{"compound": "F-43m ZnS(110) on R-3m RbLuS2(0001)", "method": "r2SCAN+rVV10", "interfacial work of separation [J m⁻²]": 0.18, "shortest interatomic distance across the interface [angstrom]": 3.58, "interface dipole barrier [eV]": 1.66}
{"compound": "Ni(001) on Ga2O3(0001) (corundum structure)", "method": "r2SCAN+rVV10", "remark": "this method failed a lab check: a work of adhesion's change between two substrates", "interfacial work of separation [J m⁻²]": 1.88, "work of adhesion (capped at twice the metal surface energy) [J m⁻²]": 1.88, "Young's contact angle [degrees]": 111}
{"compound": "K(110) on Al-ended Ti2AlC(0001) (211 MAX structure)", "method": "r2SCAN+rVV10", "interfacial work of separation [J m⁻²]": 0.69, "work of adhesion (capped at twice the metal surface energy) [J m⁻²]": 0.26, "Young's contact angle [degrees]": 0, "separation between the metal and substrate slabs [angstrom]": 3.11}
{"compound": "Bi₄Te₃(101̄4) [R3̄m]/CdSe(111)A [F4̄3m] interface", "method": "r2SCAN+rVV10", "interfacial work of separation [J m⁻²]": 0.45, "shortest interatomic distance across the interface [angstrom]": 2.96, "interface dipole barrier [eV]": -0.14}
{"compound": "TiGe₂(111) [Fddd]/Nb₃Si(100) [P4₂/n] interface", "method": "r2SCAN+rVV10", "interfacial work of separation [J m⁻²]": 3.45, "shortest interatomic distance across the interface [angstrom]": 2.42, "Φ(TiGe₂) − Φ(Nb₃Si) [eV]": 0.85}
{"compound": "TiC(100) [Fm3̄m]/KCl(100) [Fm3̄m] interface", "method": "r2SCAN+rVV10", "remark": "this method failed a lab check: work of separation", "interfacial work of separation [J m⁻²]": 0.371}
{"compound": "Ta(110)/LiYF₄(112) stack", "method": "r2SCAN+rVV10", "remark": "this method failed a lab check: a work of adhesion's change between two substrates", "interfacial work of separation [J m⁻²]": 0.82, "work of adhesion (capped at twice the metal surface energy) [J m⁻²]": 0.82, "Young's contact angle [degrees]": 135}
{"compound": "Fm-3m RbI(110) on R-3c RhF3(01-12)", "method": "r2SCAN+rVV10", "interfacial work of separation [J m⁻²]": 0.880, "shortest interatomic distance across the interface [angstrom]": 2.64, "interface dipole barrier [eV]": -2.62}
{"compound": "CaO(100) [Fm3̄m]/AuI(001) [P4₂/ncm] interface", "method": "r2SCAN+rVV10", "interfacial work of separation [J m⁻²]": 0.311, "shortest interatomic distance across the interface [angstrom]": 3.05, "interface dipole barrier [eV]": -0.350}
{"compound": "Pt(111)/MgCO₃(101̄4) stack", "method": "r2SCAN+rVV10", "remark": "this method failed a lab check: a work of adhesion's change between two substrates", "interfacial work of separation [J m⁻²]": 0.55, "work of adhesion (capped at twice the metal surface energy) [J m⁻²]": 0.55, "Young's contact angle [degrees]": 138}
{"compound": "Sn(101) [I4₁/amd]/BeS(111)B [F4̄3m] interface, coincidence cell 2", "method": "r2SCAN+rVV10", "remark": "this method failed a lab check: work of separation", "interfacial work of separation [J m⁻²]": 0.601}
{"compound": "Ti₅Se₄(110) [I4/m]/NaCl(100) [Fm3̄m] interface", "method": "r2SCAN+rVV10", "remark": "this method failed a lab check: work of separation", "interfacial work of separation [J m⁻²]": 0.312}
{"compound": "Ag(001)/LiTaO₃(101̄0) stack", "method": "r2SCAN+rVV10", "remark": "this method failed a lab check: a work of adhesion's change between two substrates", "interfacial work of separation [J m⁻²]": 0.670, "work of adhesion (capped at twice the metal surface energy) [J m⁻²]": 0.668, "Young's contact angle [degrees]": 119}
{"compound": "Au(111) [Fm3̄m]/CaF₂(111) [Fm3̄m] interface", "method": "r2SCAN+rVV10", "remark": "this method failed a lab check: work of separation", "interfacial work of separation [J m⁻²]": 0.43}
{"compound": "ZnP₂(001) [P4₃2₁2]/Sc₂O₃(100) [Ia3̄] interface", "method": "r2SCAN+rVV10", "interfacial work of separation [J m⁻²]": 0.93, "shortest interatomic distance across the interface [angstrom]": 1.89, "interface dipole barrier [eV]": 0.94}
{"compound": "R-3m AgScO2(01-12) on F-43m CdTe(100)", "method": "r2SCAN+rVV10", "interfacial work of separation [J m⁻²]": 0.632, "shortest interatomic distance across the interface [angstrom]": 2.26, "interface dipole barrier [eV]": -0.587}